First-principles data

Task: estimate the r²SCAN+U result for FeRuO$_{4}$ [P2/c, #13].
Answer: unit cell volume (Z = 2) 124.1 Å³

Q: What does MACE-MPA-0 (machine-learned potential) give for NbMnRu2 [P4/mmm]?
A: The unit cell volume (4 atoms) is 59.50 Å³.

Task: estimate the DFT (r2SCAN) result for RuW$_{3}$CN$_{3}$ [Amm2, #38].
Answer: unit cell volume (16 atoms) 164.4 Å³

Task: estimate the hybrid DFT (HSE06) result for MgY2ScO [P4/mmm].
Answer: unit cell volume 105.2 Å³ and number of atoms in the cell 5

Q: What does DFT (r2SCAN) give for Ce$_{2}$Lu$_{2}$O$_{7}$ [Fd$\bar{3}$m, #227]?
A: The unit cell volume is 1210 Å³, the number of atoms in the cell is 88 and the volume per atom is 13.75 Å³.

Q: What does DFT (PBEsol) give for In$_{5}$GaSbAs$_{5}$ [Cm, #8]?
A: The unit cell volume (Z = 2) is 678.2 Å³.

Q: What does PET-OMat-S (machine-learned potential) give for FePtNi$_{2}$B$_{2}$ [Fmm2, #42]?
A: The unit cell volume (Z = 4) is 235.6 Å³ and the volume per atom is 9.816 Å³.

Q: What does DFT (PBEsol) give for ZrTiO$_{4}$ [Cmmm, #65]?
A: The unit cell volume is 138.4 Å³ and the number of atoms in the cell is 12.

Task: estimate the DFT (r2SCAN) result for GdNi3IrB [Cmm2].
Answer: unit cell volume 317.0 Å³ and number of formula units Z 4

Task: estimate the DFT (r2SCAN) result for BaZnAs [Immm].
Answer: unit cell volume 332.8 Å³ and number of atoms in the cell 12

Task: estimate the DFT (PBE) result for body-centered tetragonal In.
Answer: unit cell volume (2 atoms) 54.99 Å³ and volume per atom 27.50 Å³

Task: estimate the rVV10 result for SnAs$_{2}$Se$_{4}$ [R$\bar{3}$m, #166].
Answer: unit cell volume (hexagonal axes) 530.0 Å³ and number of atoms in the cell 21